MACE-MPA-0 (machine-learned potential) run on Mg4OTe3 (R3m, #160) finished: unit cell volume (hexagonal axes) = 693.4 Å³, number of atoms in the cell = 24
optB88-vdW run on WRh3Al4 (Pmmm) finished: unit-cell volume = 113.8 Å³, number of atoms in the cell = 8